Calculated properties

| Compound | Symmetry | System | Method | Remark | Result |
|---|---|---|---|---|---|
| BiGeTe3 | P-31m | electrons | HSE06 + spin-orbit coupling | - | highest power factor over relaxation time (with a coefficient of at least 100 microvolt per K, 300 K) 1.1 ×10¹⁰ W/(m K² s); highest power factor over relaxation time (with a coefficient of at least 100 microvolt per K, 600 K) 8.3 ×10¹⁰ W/(m K² s); highest power factor over relaxation time (with a coefficient of at least 100 microvolt per K, 900 K) 26 ×10¹⁰ W/(m K² s) |
| ordered AgTe₀.₅SeS₀.₅ | Cc | - | HSE06 + spin-orbit coupling | - | undoped Seebeck coefficient (900 K) 12 μV/K |
| ordered Ba₀.₅Sr₀.₅ZnOS | P3m1 | - | r2SCAN+D3(BJ) | - | lowest optical phonon at the zone centre (negative if imaginary) 57.80 cm⁻¹; mean electronic relative permittivity 4.509; long-wavelength refractive index (mean over directions) 2.123; birefringence (extraordinary less ordinary index) -0.187 |
| BaLaMnSnO₆ | Cm | - | r2SCAN+U | - | nearest neighbours (Mn–O) 1.94 Å; nearest neighbours (Sn–O) 2.02 Å; nearest neighbours (La–O) 2.40 Å; nearest neighbours (Ba–O) 2.60 Å |
| (210)-oriented Sc₆Pd₇Al₁₆ surface | Fm3̄m | - | r2SCAN+rVV10 | - | surface energy 1.75 J/m² |
| CsYHgF6 | Imma | - | r²SCAN | - | energy above hull 99 meV/atom; cohesive energy 4.30 eV/atom; density 4.58 g/cm³; formation energy with spin-orbit coupling -3.118 eV/atom |
| InBi₂Te₄ | R3̄m | Biᵢ⁰ defect, cell size N_atoms = 28 | DFT-LDA | - | density of states within about 0.4 eV of the Fermi level 0.267 states/eV per atom |
| ordered Sr₀.₅Ca₀.₅HfO₃ | Imm2 | - | r²SCAN | - | switching barrier upper bound 88.5 meV/atom; polar well depth upper bound 88.5 meV/atom; ideal switching field upper bound 327 MV/cm; non-polar reference's energy above the crystal 88.5 meV/atom |
| Hf2ZrAl2 | P4/mbm | - | r²SCAN | - | plasma frequency 4.42 eV; rms Fermi velocity 3.91 ×10⁵ m/s; resistivity times mean free path 10.7 ×10⁻¹⁶ Ω m²; lowest plasma frequency 2.97 eV; highest plasma frequency 6.40 eV; resistivity times mean free path along best axis 5.66 ×10⁻¹⁶ Ω m² |
| MoCoB | Pnma | isolated Sb solute atom | r²SCAN | it replaces Mo | heat of solution at saturation 3.59 eV; change of volume 4.3 Å³ per solute atom |
| MgSe₂ | Pnnm | - | r2SCAN + spin-orbit coupling | - | valence spin splitting 0.00 meV; valence spin splitting coefficient α 0.00 eV Å; conduction spin splitting 0.00 meV; conduction spin splitting coefficient α 0.00 eV Å |
| AuBe₁₂ | I4/mmm | - | r²SCAN | - | states at the Fermi level per eV per atom of its element (Au 5d) 0.20 |
| MoFe₃ | Cmcm | - | GGA-PBEsol | - | density 9.202 g/cm³; mean distance to the nearest neighbour 2.442 Å; lattice constant a 5.646 Å; lattice constant b 8.192 Å; lattice constant c 4.112 Å; mean distance from the Fe site to its 14 nearest neighbours 2.653 Å |
| Sc₅HfSb₆ | C2/m | - | r2SCAN+rVV10 | - | elastic constant (C44) 63.2 GPa; elastic constant (C55) 62.5 GPa; elastic constant (C66) 47.0 GPa; elastic constant (C15) -22.1 GPa; elastic constant (C25) 22.7 GPa; elastic constant (C35) 0.3 GPa |
| SrCaN2 | C2/m | - | r²SCAN | - | volume 19.9 Å³ per atom |
| Y2SiO5 | P21/c | electrons | HSE06 + spin-orbit coupling | - | Seebeck coefficient at 600 K (doping 1e+18 per cm³) -609 μV/K; Seebeck coefficient at 600 K (doping 1e+19 per cm³) -413 μV/K; Seebeck coefficient at 600 K (doping 1e+20 per cm³) -229 μV/K; Seebeck coefficient at 600 K (doping 1e+21 per cm³) -104 μV/K |